Calculated properties

When RbRuO3 in R-3m is calculated with PBEsol, the unit cell volume (hexagonal axes, Z = 6) is 451.1 Å³.
When Pr2Te4O11 in C2/c is calculated with revPBE, the unit cell volume (Z = 4) is 1189 Å³.
When V2Ta in P-3m1 is calculated with PET-MAD-S 1.6 (machine-learned potential), the unit cell volume (3 atoms) is 45.62 Å³.
We ran MACE-MPA-0 (machine-learned potential) on EuCo4P3 in P4/mmm and found that its unit cell volume (Z = 1) is 114.4 Å³.
We ran LAK on cesium platinide (Cs2Pt) in Fm-3m and found that its unit cell volume is 582.3 Å³ and its number of formula units Z is 4.
When Ce2TiAlO6 in P4/mmm is calculated with PBEsol, the unit cell volume is 112.1 Å³ and the number of atoms in the cell is 10.
When diamond-cubic Ge in Fd-3m is calculated with GFN1-xTB (tight binding), the unit cell volume (8 atoms) is 195.1 Å³ and the volume per atom is 24.38 Å³.
We ran PBEsol0 on ilmenite-type zinc metastannate in R-3 and found that its unit cell volume (hexagonal axes, Z = 6) is 332.9 Å³ and its volume per atom is 11.10 Å³.
When NaGeSb in P3m1 is calculated with PBEsol, the unit cell volume (Z = 1) is 82.28 Å³.
When KTiF5 in Imma is calculated with r²SCAN, the unit cell volume is 432.9 Å³, the number of atoms in the cell is 28 and the volume per atom is 15.46 Å³.
We ran PBEsol on Lu2ScAgO6 in P-1 and found that its unit cell volume (Z = 1) is 122.0 Å³.
We ran PET-MAD-S 1.6 (machine-learned potential) on MgCdZnO3 in P3m1 and found that its unit cell volume (6 atoms) is 79.02 Å³.